First-principles data

1. SnBiKS3 (P21/m, No. 11): r²SCAN+rVV10 conventional cell volume (12 atoms) 335.6 Å³
2. CaC4O4 (C2/c, No. 15): DFT-r2SCAN cell volume V 448.2 Å³, number of atoms in the cell 36
3. TiSi4C5 (Cm, No. 8): DFT-HSE06 unit cell volume 220.8 Å³, number of formula units Z 2
4. NbHf3O8 (P-4m2, No. 115): PET-OMat-S (machine-learned potential) volume of the unit cell (12 atoms) 134.1 Å³, volume per atom 11.18 Å³
5. NbBe2 (P6/mmm, No. 191): PET-MAD-S 1.6 (machine-learned potential) cell volume V 34.53 Å³, number of formula units Z 1, volume per atom 11.51 Å³
6. ZnPt2Ni (I4/mmm, No. 139): DFT-r2SCAN volume of the conventional unit cell (Z = 2) 109.4 Å³
7. Mn3Si (P63/mmc, No. 194): DFT-r2SCAN unit cell volume (8 atoms) 100.8 Å³, volume per atom 12.60 Å³
8. Ba2SnMo2N4 (P1): DFT-r2SCAN unit cell volume 621.0 Å³, number of formula units Z 3
9. La3Cu2In4 (C2/m): DFT-r2SCAN volume of the conventional unit cell 466.9 Å³, number of atoms in the cell 18
10. Ca2SbBr (P-6m2, No. 187): PET-OMat-S (machine-learned potential) unit cell volume 152.9 Å³, number of atoms in the cell 4
11. V2O2F (C2/m, No. 12): r²SCAN+rVV10 unit-cell volume (10 atoms) 104.4 Å³, volume per atom 10.44 Å³
12. Ge (Cmcm, No. 63): DFT (LDA) unit cell volume 565.5 Å³, number of atoms in the cell 24
13. NpK2Br4Cl2 (C2/m, No. 12): r²SCAN+U cell volume V (Z = 2) 621.2 Å³
14. GdAgNa2Br6 (P21/c, No. 14): r²SCAN+rVV10 unit-cell volume (20 atoms) 565.2 Å³
15. Au: CHGNet 0.3.0 (machine-learned potential) unit-cell volume 72.60 Å³, number of atoms in the cell 4
16. ZnCdSe2 (P-4m2, No. 115): DFT-r2SCAN volume of the conventional unit cell 102.6 Å³, number of formula units Z 1
17. Zn2Ag2LaBa (P-3m1, No. 164): DFT-r2SCAN unit cell volume 158.3 Å³, number of atoms in the cell 6, volume per atom 26.38 Å³
18. InNa5O4 (Pmmn, No. 59): MACE-MPA-0 (machine-learned potential) unit cell volume (Z = 2) 320.4 Å³
19. CaAl2Se4 (Cccm): PET-OMAD-S (machine-learned potential) cell volume V (28 atoms) 683.3 Å³
20. Nb: DFT-PBEsol unit cell volume 34.97 Å³, number of atoms in the cell 2
21. AsTeCl (P63mc): PET-MAD-S 1.6+D3(BJ) (machine-learned potential) unit cell volume (6 atoms) 160.5 Å³, volume per atom 26.75 Å³
22. Zn2TeS (P-4m2, No. 115): DFT-PBE cell volume V 98.48 Å³, number of formula units Z 1, volume per atom 24.62 Å³
23. AuGaSb (P4/nmm, No. 129): DFT (LDA) unit cell volume 136.0 Å³, number of formula units Z 2
24. ordered Sn0.25Ge0.75Te (R3m, No. 160): r²SCAN+rVV10 unit cell volume (hexagonal axes) 691.4 Å³, number of atoms in the cell 24, volume per atom 28.81 Å³